When Cu3Fe2Co (space group Pm) is calculated with PET-OMat-S (machine-learned potential), the unit-cell volume is 69.83 Å³ and the number of atoms in the cell is 6.
When Sc3Hf4TiN8 (space group R-3m) is calculated with r²SCAN, the unit-cell volume (hexagonal axes, 48 atoms) is 540.0 Å³.
When ZnTe (space group P42/mnm) is calculated with LDA+U+SOC, the unit cell volume is 228.7 Å³, the number of atoms in the cell is 8 and the volume per atom is 28.58 Å³.
When SrNiS2O (space group Cmcm) is calculated with GGA-PBEsol, the unit cell volume is 330.9 Å³, the number of atoms in the cell is 20 and the volume per atom is 16.55 Å³.
We ran GGA-PBEsol on Fe2Co3Pt3 (space group P-4m2) and found that its unit-cell volume is 101.1 Å³ and its number of formula units Z is 1.
When Ca3Au2Zn2Sb4 (space group P-3m1) is calculated with GGA-PBEsol, the cell volume V is 273.5 Å³ and the number of atoms in the cell is 11.
We ran r2SCAN+rVV10 on VSe2 (space group P-3m1) (remark: not the ground state; doubtful) and found that its unit cell volume is 61.88 Å³ and its number of atoms in the cell is 3.
When ReOs3 (space group P63/mmc) is calculated with GGA-PBE, the unit cell volume (8 atoms) is 115.3 Å³ and the volume per atom is 14.41 Å³.